Compound; Space group; System; Theory; Result
Sr3Cu2Sb4; #12; 121Sb Mössbauer spectrum; r2SCAN+rVV10; mean IS (vs. InSb) 0.29 mm/s
Cd(NO3)2·4H2O; #43; -; r2SCAN+rVV10; "B/G ratio 2.29; longitudinal sound velocity 4.04 km/s; S-wave velocity V_S 2.12 km/s; v_m 2.37 km/s; Debye characteristic temperature 338 K; κ_ph,min 1.1 W/(m K)"
MgRh5; #189; -; MACE-MPA-0 (machine-learned potential); lowest optical-branch frequency at the BZ center (negative for an imaginary mode) 108.4 cm⁻¹
BiSbTe3; #11; mobile holes (h⁺); HSE06 + spin-orbit coupling; "thermoelectric power (TEP) at 900 K with doping of 1e+18 per cubic centimetre -33 μV/K; thermoelectric power (TEP) at 900 K with doping of 1e+19 per cubic centimetre 12 μV/K; thermoelectric power (TEP) at 900 K with doping of 1e+20 per cubic centimetre 236 μV/K; thermoelectric power (TEP) at 900 K with doping of 1e+21 per cubic centimetre 124 μV/K"
TlPb2As2; #166; -; rev-vdW-DF2; "mass density 9.19 g/cc; D(E_F) 0.451 per eV per atom"
Zr3Co2Cu; #123; -; EAM (force field); bulk elastic modulus 126 GPa
MgAg2SnSe4; I-4; -; r2SCAN+SOC; heat of formation -0.59 eV atom⁻¹
MgPd9Sn2; #123; -; DFT (r2SCAN); "distance between the nearest magnesium and palladium atoms 2.79 angstrom; closest Pd–Pd contact distance 2.79 angstrom; distance between the nearest palladium and tin atoms 2.80 angstrom"
C14H12F2N4S2; #2; -; r2SCAN+rVV10; "effective mass m_n* for electrons 21° away from [1−1−1] 2.7 m₀; effective electron mass at 26° to the a* axis 3.8 m₀; effective mass m_n* for electrons 8° away from [01−1] 35 m₀"
Co2TiSi2; #139; -; PET-OMat-S (machine-learned potential); mean atomic volume 12.9 Å^3/atom
Ni3Pt4Si; I4/mmm; -; DFT (r2SCAN); "average Bader volume per Ni atom 9.9 Å3; average Bader volume per Pt atom 16.6 Å3; average Bader volume per Si atom 9.2 Å3"
LaGaAl; #187; -; hybrid DFT (HSE06); lowest optical-branch frequency at the BZ center (negative for an imaginary mode) 84.80 cm⁻¹